Simulation summary

Crystal & Symmetry & Method & Remark & Result \\
\hline
Cd4SSe2Te & Pm & Stillinger-Weber (force field) & - & volume of the unit cell 227.1 Å³; number of formula units Z 1 \\
Zn$_2$Na & P6/mmm, #191 & SevenNet-0 (machine-learned potential) & doubtful: it relaxed to a cell whose proportions differ from the given one's by over 8% & cell volume V (Z = 1) 60.23 Å³; volume per atom 20.08 Å³ \\
zinc-blende GaSb & F-43m & DFT (LDA) & - & conventional cell volume 221.3 Å³; number of formula units Z 4 \\
phosphorus trichloride & P-1, #2 & PET-OMAD-S+D3(BJ) (machine-learned potential) & - & cell volume V (8 atoms) 203.7 Å³; volume per atom 25.46 Å³ \\
TlCs$_2$IO$_6$ & Fm-3m, #225 & r2SCAN+rVV10 & - & volume of the unit cell (40 atoms) 620.0 Å³; volume per atom 15.50 Å³ \\
AgPt$_2$Pd$_2$La & Imm2, #44 & DFT-PBEsol & - & conventional cell volume (Z = 2) 215.3 Å³ \\
GaAl$_3$InPAs$_4$ & Cm, #8 & PBEsol0 & - & volume of the conventional unit cell 457.2 Å³; number of formula units Z 2 \\
BeAg2SnSe4 & I-4 & MACE-MPA-0 (machine-learned potential) & - & unit cell volume 400.6 Å³; number of atoms in the cell 16 \\
Sn2Sb3As3 & Fmm2 & DFT-PBEsol & - & volume of the unit cell (32 atoms) 815.4 Å³ \\
K2LiSbCl6 & Fm-3m & RPBE & - & unit cell volume 1227 Å³; number of atoms in the cell 40; volume per atom 30.66 Å³ \\
CuPt-type AgPt & - & DFT-PBE & - & unit cell volume (hexagonal axes, 6 atoms) 98.38 Å³ \\
SnIn$_2$Tl$_2$I$_6$ & C2/m, #12 & r2SCAN+rVV10 & - & cell volume (22 atoms) 924.9 Å³ \\